{"compound": "Cu2RhZn3", "space_group": "P4/mmm", "method": "r²SCAN+rVV10", "unit cell volume [Å³]": 75.57, "number of atoms in the cell": 6}
{"compound": "MgCuAs", "space_group": "P4/nmm", "method": "r²SCAN", "unit cell volume (6 atoms) [Å³]": 98.28}
{"compound": "Cl2F2PdRb2", "space_group": "Pmm2", "method": "GGA-PBEsol", "unit cell volume (Z = 1) [Å³]": 176.8, "volume per atom [Å³]": 25.26}
{"compound": "HgBi2", "space_group": "P-3m1", "method": "mBEEF", "unit cell volume (3 atoms) [Å³]": 97.21}
{"compound": "HfO4W", "space_group": "I-4m2", "method": "GGA-PBEsol", "unit cell volume [Å³]": 148.7, "number of atoms in the cell": 12}
{"compound": "Cl2F2KV", "space_group": "P4/mmm", "method": "r²SCAN", "unit cell volume (Z = 1) [Å³]": 122.0}
{"compound": "BaCaO5Tm2", "space_group": "Cmcm", "method": "GGA-PBE", "unit cell volume [Å³]": 549.7, "number of atoms in the cell": 36}
{"compound": "CMo4", "space_group": "I41/amd", "method": "PET-OMat-S (machine-learned potential)", "unit cell volume (Z = 4) [Å³]": 277.9}
{"compound": "Cd3SnTe4", "space_group": "I-42m", "method": "PET-OMAD-S (machine-learned potential)", "unit cell volume (Z = 2) [Å³]": 589.2}
{"compound": "Cr2O8TcU", "space_group": "Cmmm", "method": "r²SCAN+U", "unit cell volume [Å³]": 268.6, "number of atoms in the cell": 24}
{"compound": "Hg4GeS6", "space_group": "Cc", "method": "r²SCAN+rVV10", "unit cell volume [Å³]": 1039, "number of formula units Z": 4}
{"compound": "AuLaO3", "space_group": "P21/m", "method": "r²SCAN", "unit cell volume [Å³]": 157.7, "number of atoms in the cell": 10}